Computed values

monoclinic Zr4CuPd3Al4 [#10]
functional: EAM (force field)
unit-cell volume (Z = 1): 212.9 Å³

trigonal ordered Mg0.5Zn0.5RuGa [#164]
functional: LDA
cell volume (6 atoms): 82.42 Å³

tetragonal CaOsCoC2 [#119]
functional: HSE06
cell volume (10 atoms): 130.2 Å³

IrBiSe [P213]
functional: PBEsol
unit cell volume: 249.7 Å³
number of atoms in the cell: 12

hexagonal MoReC [#186]
functional: r2SCAN
volume of the conventional unit cell (Z = 2): 71.40 Å³

RbLi2F3 [Pnma]
functional: r2SCAN
volume of the conventional unit cell (Z = 4): 330.0 Å³
volume per atom: 13.75 Å³

triclinic BaSrYWO6 [#2]
functional: r2SCAN+U
unit cell volume: 290.0 Å³
number of atoms in the cell: 20

Ca4Sn2SeS7 [Pm]
functional: PBEsol
unit cell volume: 316.4 Å³
number of atoms in the cell: 14

monoclinic Al2Ge2O7 [#15]
functional: r2SCAN
unit cell volume (Z = 4): 504.2 Å³

triclinic La4Ni3PtO10 [#2]
functional: PET-OMat-S (machine-learned potential)
unit-cell volume: 243.1 Å³
number of formula units Z: 1

orthorhombic SrZrO3 [#63]
functional: rigid-ion Morse (force field)
unit-cell volume (40 atoms): 563.0 Å³
volume per atom: 14.08 Å³

Cd3PbSTe3 [P3m1]
functional: r2SCAN+SOC
cell volume (Z = 1): 280.2 Å³

rhombohedral Nb2Ga2C [#166]
functional: r2SCAN
volume of the unit cell (hexagonal axes): 234.1 Å³
number of formula units Z: 3
volume per atom: 15.61 Å³

RbRhSe2 [R-3m]
functional: PBE0
cell volume (hexagonal axes, Z = 3): 286.1 Å³

In2PSb [R-3m]
functional: PET-OMat-S (machine-learned potential)
unit cell volume (hexagonal axes): 301.6 Å³
number of formula units Z: 3

LiCdSeI [R3m]
functional: HSE06
unit cell volume (hexagonal axes): 366.2 Å³
number of formula units Z: 3